Simulation summary

r2SCAN+D3(BJ) gives tetragonal CsK2SbO4 (space group I-4, #82) a lowest zone-centre optic mode frequency (negative when imaginary) of 16.06 cm-1, an average electronic part of the relative permittivity of 2.646, a n∞ (orientational average) of 1.627 and a linear birefringence (e-ray index minus o-ray index) of -0.020.
LDA predicts that cubic PbCuSc (space group F-43m, #216) (cell parameters taken from ScAuPb) has a lowest zone-centre optic mode frequency (negative when imaginary) of 132.4 cm-1.
GGA-PBEsol predicts that tetragonal AgScMg4 (space group P4/mmm, #123) has a lowest zone-centre optic mode frequency (negative when imaginary) of 82.31 cm-1.
GGA-PBEsol predicts that trigonal Al5InAs3P3 (space group P3m1, #156) (-1% (0001) biaxial strain) has a lowest zone-centre optic mode frequency (negative when imaginary) of 36.35 cm-1.
MACE-MPA-0 (machine-learned potential) predicts that MgYRh2Ge2 (space group P-3m1) has a lowest zone-centre optic mode frequency (negative when imaginary) of 106.8 cm-1.
PET-MAD-S 1.6 (machine-learned potential) predicts that La4SnP (space group P4/mmm) has a lowest zone-centre optic mode frequency (negative when imaginary) of -32.15 cm-1.
r²SCAN predicts that tetragonal Ga2CdSiAs4 (space group I-42m, #121) has a lowest zone-centre optic mode frequency (negative when imaginary) of 63.93 cm-1.
GGA-PBEsol gives trigonal Bi2LaLi3 (space group P-3m1, #164) a lowest zone-centre optic mode frequency (negative when imaginary) of 63.55 cm-1.
r²SCAN predicts that tetragonal Al2ZnSiN4 (space group I-42m, #121) (cell parameters taken from ZnAl2GeN4) has a lowest zone-centre optic mode frequency (negative when imaginary) of 206.7 cm-1, an average electronic part of the relative permittivity of 4.661, a n∞ (orientational average) of 2.159 and a linear birefringence (e-ray index minus o-ray index) of -0.024.
EAM (force field) predicts that tetragonal CuW4 (space group I4/m, #87) has a lowest zone-centre optic mode frequency (negative when imaginary) of 126.6 cm-1.
HSE06 predicts that monoclinic ordered Al0.6Ga0.4Sb0.4As0.6 (space group Cm, #8) (-1% (001) biaxial strain) has a lowest zone-centre optic mode frequency (negative when imaginary) of 56.33 cm-1.
MACE-MPA-0 (machine-learned potential) gives CaPdAl6 (space group P4/mmm) a lowest zone-centre optic mode frequency (negative when imaginary) of 94.30 cm-1.
HSE06+D3(BJ) predicts that triclinic C6H4ClNO2 (space group P1, #1) (4 GPa) has a lowest zone-centre optic mode frequency (negative when imaginary) of 85.64 cm-1.
LDA predicts that beta-PbO (space group Pbcm) (-1% biaxial strain in the (100) plane) has a lowest zone-centre optic mode frequency (negative when imaginary) of 58.55 cm-1.
HSE06 gives monoclinic ordered Ba0.25Sr0.5Ca0.25Se (space group P2/m, #10) (-1% [100] uniaxial strain) a lowest zone-centre optic mode frequency (negative when imaginary) of 64.17 cm-1.
PET-OMAD-S (machine-learned potential) predicts that tetragonal MoTiN (space group P4/nmm, #129) has a lowest zone-centre optic mode frequency (negative when imaginary) of 164.9 cm-1.
BEEF-vdW gives orthorhombic InSc2N3 (space group Immm, #71) (15 GPa) a lowest zone-centre optic mode frequency (negative when imaginary) of 151.4 cm-1.
GGA-PBEsol predicts that tetragonal ordered PdNi2Zn0.5Cd2.5 (space group I4/mmm, #139) (1.5 GPa) has a lowest zone-centre optic mode frequency (negative when imaginary) of 76.24 cm-1.
SevenNet-0 (machine-learned potential) predicts that Ba4NiAsO8 (space group Cmmm) has a lowest zone-centre optic mode frequency (negative when imaginary) of 81.01 cm-1.
r²SCAN gives ScZrZnCd (space group I4/mmm) a lowest zone-centre optic mode frequency (negative when imaginary) of 82.97 cm-1.
r²SCAN gives trigonal Co2TaSb2 (space group P-3m1, #164) a lowest zone-centre optic mode frequency (negative when imaginary) of 99.68 cm-1.
r²SCAN predicts that AlBP2 (space group P-4m2) has a lowest zone-centre optic mode frequency (negative when imaginary) of 203.6 cm-1, a κl,avg (300 K) of 93.42 W m⁻¹ K⁻¹, a κL perpendicular to c at 300 K of 99.31 W m⁻¹ K⁻¹, a lattice thermal conductivity parallel to c (300 K) of 81.62 W m⁻¹ K⁻¹ and a direction-averaged lattice contribution to the thermal conductivity at 300 K with every element isotopically pure of 94.89 W m⁻¹ K⁻¹.
HSEsol gives cubic RuScSr2O6 (space group Fm-3m, #225) (cell parameters taken from Ba2ScRuO6) a lowest zone-centre optic mode frequency (negative when imaginary) of -111.7 cm-1.
PET-MAD-S 1.6 (machine-learned potential) predicts that MgAg2SiSe4 (space group I-42m) (+1.5% uniaxial strain along [001]) has a lowest zone-centre optic mode frequency (negative when imaginary) of 45.07 cm-1.